DFT results

Compound	Symmetry	Functional	Result
CuIn₂GeO₆	No. 62	PET-OMat, harmonic, on a structure that the potential relaxed and DFT didn't	lowest optical phonon at Γ (negative if imaginary) by a learned potential 9 cm⁻¹; highest phonon at Γ without the LO shift by a learned potential 702 cm⁻¹; lowest phonon among the waves that double the cell (negative if imaginary) by a learned potential -34 cm⁻¹; most imaginary phonon (negative, or 0 if there is none) by a learned potential -34 cm⁻¹; top of the phonon spectrum by a learned potential 704 cm⁻¹
calcium nickel oxide Ca₄NiO₅	No. 166	PET-OMat, harmonic, on a structure that the potential relaxed and DFT didn't	lowest optical phonon at Γ (negative if imaginary) by a learned potential 98 cm⁻¹; highest phonon at Γ without the LO shift by a learned potential 552 cm⁻¹; lowest phonon among the waves that double the cell (negative if imaginary) by a learned potential 53 cm⁻¹; most imaginary phonon (negative, or 0 if there is none) by a learned potential 0 cm⁻¹; top of the phonon spectrum by a learned potential 552 cm⁻¹; mean phonon frequency by a learned potential 283 cm⁻¹